Calculated properties

With r2SCAN, we obtain for orthorhombic Sr₂VS₄ (No. 62) a shortest V–S distance of 2.18 angstrom and a shortest Sr–S distance of 2.96 angstrom. Calculations on rhombohedral AgTi₃Se₆ (No. 148) with r2SCAN yield a shortest Ti–Se distance of 2.56 angstrom and a shortest Ag–Se distance of 2.78 angstrom. Calculations on rhombohedral Sr₂CaPd₃Pt₆ (No. 166) with r2SCAN yield a shortest Pd–Pt distance of 2.69 angstrom, a shortest Sr–Pt distance of 3.12 angstrom and a shortest Ca–Pd distance of 3.13 angstrom. With r2SCAN+rVV10, we obtain for triclinic CuMnTe₃ (No. 2) a shortest Cu–Te distance of 2.51 angstrom and a shortest Mn–Te distance of 2.71 angstrom. With r2SCAN, we obtain for tetragonal Sc₄HfRh₅ (No. 123) a shortest Sc–Rh distance of 2.76 angstrom and a shortest Hf–Rh distance of 2.77 angstrom. Calculations on tetragonal La₂PdPt₄As₃ (No. 115) with r2SCAN yield a shortest Pt–As distance of 2.41 angstrom, a shortest Pd–Pt distance of 2.60 angstrom and a shortest La–Pt distance of 3.32 angstrom. Calculations on monoclinic U₂W₂C₃ (No. 12) with r2SCAN yield a shortest W–C distance of 2.05 angstrom and a shortest U–C distance of 2.44 angstrom. Calculations on Sc3Pd2In (P4/mmm) with r2SCAN yield a shortest Sc–Pd distance of 2.83 angstrom and a shortest Sc–In distance of 3.11 angstrom. With r2SCAN+rVV10, we obtain for C15H15BF4N2 (P21) a shortest H–N distance of 1.07 angstrom, a shortest C–H distance of 1.08 angstrom, a shortest C–N distance of 1.32 angstrom, a shortest C–C distance of 1.36 angstrom and a shortest B–F distance of 1.40 angstrom. With r2SCAN, we obtain for tetragonal Cu₁₀Zn₂Sb₄S₁₃ (No. 121) a shortest Cu–S distance of 2.23 angstrom, a shortest Zn–S distance of 2.29 angstrom and a shortest Sb–S distance of 2.43 angstrom. With r2SCAN+U, we obtain for orthorhombic Bi₂NiUO₈ (No. 65) a shortest Ni–O distance of 2.03 angstrom, a shortest U–O distance of 2.06 angstrom and a shortest Bi–O distance of 2.18 angstrom. With r2SCAN, we obtain for monoclinic CaCrNpO₆ (No. 15) a shortest Cr–O distance of 1.80 angstrom, a shortest Np–O distance of 2.01 angstrom and a shortest Ca–O distance of 2.37 angstrom. With r2SCAN+rVV10, we obtain for monoclinic BaAu₄As₂ (No. 12) a shortest Au–As distance of 2.45 angstrom and a shortest Ba–As distance of 3.35 angstrom. Calculations on orthorhombic PuCoAl (No. 38) with r2SCAN yield a shortest Co–Al distance of 2.50 angstrom and a shortest Pu–Co distance of 2.74 angstrom. Calculations on monoclinic PtSe₄ (No. 14) with r2SCAN+rVV10 yield a shortest Se–Se distance of 2.36 angstrom and a shortest Pt–Se distance of 2.50 angstrom. With r2SCAN+U, we obtain for CoMnCrO4 (P4122) a shortest Co–O distance of 1.93 angstrom, a shortest Cr–O distance of 1.99 angstrom and a shortest Mn–O distance of 2.01 angstrom. With r2SCAN, we obtain for PdTaF6 (I4/mmm) a shortest Ta–F distance of 1.90 angstrom and a shortest Pd–F distance of 2.21 angstrom. Calculations on cubic ZrTiFe₄ (No. 216) with r2SCAN yield a shortest Fe–Fe distance of 2.46 angstrom, a shortest Ti–Fe distance of 2.89 angstrom and a shortest Zr–Fe distance of 2.89 angstrom. With r2SCAN+rVV10, we obtain for monoclinic CsNpPuCl₆ (No. 15) a shortest Np–Cl distance of 2.74 angstrom, a shortest Pu–Cl distance of 2.81 angstrom and a shortest Cs–Cl distance of 3.41 angstrom. Calculations on monoclinic Gd₂Si₄CN₆ (No. 14) with r2SCAN yield a shortest Si–N distance of 1.72 angstrom, a shortest Si–C distance of 1.87 angstrom and a shortest Gd–N distance of 2.35 angstrom. With r2SCAN, we obtain for Sc4Se2S (Cmmm) a shortest Sc–S distance of 2.56 angstrom and a shortest Sc–Se distance of 2.64 angstrom. Calculations on orthorhombic MnRhIrPt (No. 47) with r2SCAN yield a shortest Mn–Ir distance of 2.71 angstrom and a shortest Rh–Pt distance of 2.71 angstrom. With r2SCAN, we obtain for K2NiF4-type rubidium tetrafluorozincate (No. 139) a shortest Zn–F distance of 2.01 angstrom and a shortest Rb–F distance of 2.83 angstrom. Calculations on triclinic C₁₇H₁₆ClNO₂ (No. 2) with r2SCAN+rVV10 yield a shortest C–H distance of 1.08 angstrom, a shortest C–O distance of 1.23 angstrom, a shortest C–N distance of 1.27 angstrom, a shortest C–C distance of 1.38 angstrom and a shortest C–Cl distance of 1.74 angstrom. With r2SCAN+rVV10, we obtain for tetragonal LaBiOS₂ (No. 129) a shortest La–O distance of 2.37 angstrom and a shortest Bi–S distance of 2.49 angstrom. Calculations on tetragonal La₂IrZn₇ (No. 115) with r2SCAN yield a shortest Zn–Zn distance of 2.51 angstrom, a shortest Ir–Zn distance of 2.52 angstrom and a shortest La–Zn distance of 3.26 angstrom. Calculations on triclinic YSc₃Hf (No. 2) with r2SCAN yield a shortest Sc–Sc distance of 3.12 angstrom, a shortest Hf–Hf distance of 3.14 angstrom, a shortest Sc–Hf distance of 3.18 angstrom and a shortest Y–Hf distance of 3.23 angstrom. With r2SCAN, we obtain for Cs2RbK2ReO6 (C2/m) a shortest Re–O distance of 1.90 angstrom, a shortest K–O distance of 2.73 angstrom, a shortest Rb–O distance of 2.75 angstrom and a shortest Cs–O distance of 2.84 angstrom. Calculations on SiC (P42/mnm) with r2SCAN yield a shortest Si–C distance of 1.86 angstrom. Calculations on monoclinic Y₃PdSn₃ (No. 12) with r2SCAN yield a shortest Pd–Sn distance of 2.65 angstrom, a shortest Sn–Sn distance of 2.96 angstrom and a shortest Y–Sn distance of 3.04 angstrom. Calculations on La5Au4In (P4/mmm) with r2SCAN yield a shortest La–Au distance of 3.25 angstrom and a shortest La–In distance of 3.43 angstrom. Calculations on tetragonal Sr₂CuAu₃Al₄ (No. 115) with r2SCAN yield a shortest Au–Al distance of 2.55 angstrom, a shortest Cu–Al distance of 2.55 angstrom and a shortest Sr–Au distance of 3.39 angstrom.